Simulation summary

La₂PdZn₇ (P4̄m2, #115); r2SCAN meta-GGA; reflectance at a wavelength of 450 nm 58 %; reflectance at a wavelength of 550 nm 62 %; reflectance at a wavelength of 633 nm 65 %; reflectance at a wavelength of 650 nm 66 %
NaTl₄Br₅ (Immm, #71); r²SCAN+rVV10; energy above the ground-state hull 38 meV atom⁻¹; E_coh 2.88 eV atom⁻¹; density 6.10 g/cc; heat of formation with spin-orbit effects included -1.018 eV atom⁻¹
HfZr₂Au₄Sn₄ (I4̄2m, #121); r2SCAN meta-GGA; rigidity modulus 42.3 GPa; Young's modulus 112 GPa; Poisson's ratio ν 0.32; density 10.1 g/cc; bulk modulus (K) 104 GPa; universal anisotropy index A^U 0.39
TiSn₄O₁₀ (P1̄, #2); r2SCAN meta-GGA; rigidity modulus 102 GPa; Young's modulus 264 GPa
Nb₂Mo₄IrAl (Pm, #6); DFT (PBEsol); electronic density of states near the Fermi level (within about 0.4 eV) 0.976 states/eV per atom
K₄VP₂S₉ (Pna2₁, #33); r²SCAN+rVV10; energy above the ground-state hull 0.0 meV atom⁻¹; E_coh 3.79 eV atom⁻¹; density 2.25 g/cc
AgFe₂GaTe₄ (I4̄2m, #121); UppASD on a fit to orders in HSE06; Néel temperature used in the spin-dynamics simulation 310 K; line width Δν of the topmost magnon mode at 300 K 5.0 THz
Ca₇ZrIrZn (P4/nmm, #129); r2SCAN meta-GGA; theoretical bandgap 0.00 eV
CaPtIn₂ (Cmcm, #63); r2SCAN meta-GGA; plasma frequency along the a axis 5.0 eV; Drude plasma frequency along b 3.9 eV; Drude plasma energy ħω_p in the c direction 5.7 eV
Bi₄Nb₂O₁₁ (P1̄, #2), hole carriers; HSE06 with spin–orbit coupling (remark: The holes are so heavy that they may hop rather than move in bands, which the calculation assumes); Seebeck coefficient S at T = 600 K and doping concentration 1e+18 cm⁻³ 756 μV/K; Seebeck coefficient S at T = 600 K and doping concentration 1e+19 cm⁻³ 557 μV/K; Seebeck coefficient S at T = 600 K and doping concentration 1e+20 cm⁻³ 358 μV/K; Seebeck coefficient S at T = 600 K and doping concentration 1e+21 cm⁻³ 157 μV/K
Pd₅HgAs (P4/mmm, #123), neutral mercury on the palladium site (11-fold site), 28-atom simulation cell; r2SCAN meta-GGA; greatest distance moved by any host atom 0.127 Å
LaPtO₃ (Pbcm, #57), (110) surface plane, top layer 2 O, then La, from the bulk band edges; HSE06 hybrid DFT; CBM depth below vacuum 4.25 eV
Hg6Cr2O9 (P212121); r²SCAN+U; nearest-neighbour Cr–O distance 1.62 Å; nearest-neighbour Hg–O distance 2.11 Å
Tm(OH)₂Cl (P2₁/m, #11); r²SCAN+rVV10; rigidity modulus 36.6 GPa; Young's modulus 92.5 GPa; Poisson's ratio ν 0.26; density 5.88 g/cc; bulk modulus (K) 60.6 GPa; universal anisotropy index A^U 1.8
Cs2Li2Cd2Se3S (C2); r²SCAN+D3(BJ); CBM effective mass 0.24 m_e
Nb₂Ir₂InSb (I4̄2d, #122); HSE06 with spin–orbit coupling; S_a (undoped, 600 K) -30 μV/K; S_a (undoped, 900 K) -81 μV/K; thermoelectric power of the undoped crystal parallel to the c axis at 600 K -494 μV/K; thermoelectric power of the undoped crystal parallel to the c axis at 900 K -380 μV/K
Sr₃Mg₄Sn₄ (Immm, #71); r2SCAN meta-GGA; net magnetic moment μ 0.00 μB per atom
Mo₂MnFe₃ (P6₃/mmc, #194); r²SCAN with spin–orbit coupling; MAE density -3.43 MJ/m³; spin magnetization μ₀M 0.51 T
Na₂ZnSnS₄ (I4̄2m, #121); DFT (PBEsol); one-third of the trace of the high-frequency dielectric tensor 4.730; orientationally averaged refractive index in the long-wavelength limit 2.175
ScZr₂NiCu₂Ga₃ (Amm2, #38); r2SCAN meta-GGA; interband ε_2 at 0.5 eV 63; interband ε_2 at 0.75 eV 36; interband ε_2 at 1 eV 26; interband ε_2 at 1.25 eV 27; interband ε_2 at 1.5 eV 27; interband ε_2 at 2 eV 20
Ca₃Pd₄Bi₂As₂ (P3̄m1, #164); r2SCAN meta-GGA; interband ε_2 at 0.5 eV 12; interband ε_2 at 0.75 eV 12; interband ε_2 at 1 eV 20; interband ε_2 at 1.25 eV 22; interband ε_2 at 1.5 eV 28; interband ε_2 at 2 eV 27
CaMg₃₀FeO₃₂ (P4/mmm, #123); r²SCAN+U; nearest-neighbour Fe–O distance 2.01 Å; nearest-neighbour Mg–O distance 2.01 Å; nearest-neighbour Ca–O distance 2.21 Å
C₁₀H₁₆N₂O₄ (P2₁, #4); r²SCAN+rVV10; ΔE(VB1–VB2) 0.04 eV
Al(NO₃)₃·6H₂O (C2/c, #15); r²SCAN+rVV10; EFG tensor eigenvalue V_zz for Al -0.38 ×10²¹ V/m²; Al quadrupolar asymmetry parameter η_Q 0.50; magnitude of the Al quadrupole coupling constant 1.36 MHz; Al NQR frequency ν_NQR (highest line) 0.389 MHz
KNp(SO₄)₂ (P1̄, #2); r²SCAN+U; theoretical bandgap 3.02 eV
Ta2O5 (C2/m), at 600 K; r2SCAN meta-GGA; percentage ratio of third-order to harmonic forces under classical thermal sampling 19; percent of heat-carrying phonon scattering due to four-phonon processes 18; off-diagonal contribution to lattice thermal conductivity in percent 13
Cd4HgS3Te2 (Cm); DFT (PBEsol); theoretical electronic gap between occupied and empty levels 0.109 eV
CaW₃O₉ (Cmcm, #63), (010) surface plane; r2SCAN meta-GGA; surface energy σ 0.75 J/m²
La₃Rh₄Al₇ (C2/m, #12); r2SCAN meta-GGA; colour parameter L* 81; CIELAB red-green coordinate a* 1; CIELAB b* 5; C* (CIELAB color) 5
Mn₂CoGaN (C2/m, #12); r2SCAN meta-GGA; DOS(E_F) 0.32 per eV per atom
La₂Ag₃In (Fmmm, #69); r2SCAN meta-GGA; EFG tensor eigenvalue V_zz for In 16.7 ×10²¹ V/m²; In quadrupolar asymmetry parameter η_Q 0.16; magnitude of the In quadrupole coupling constant 311 MHz; In NQR frequency ν_NQR (highest line) 51.7 MHz
LiScSnF6 (P312); r2SCAN meta-GGA; ΔE(VB1–VB2) 2.74 eV